Crystal	Symmetry	Method	Volume of the unit cell (Z = 1) [Å³]
cubic Tl₄SbBi₃	No. 215	rSCAN	324.3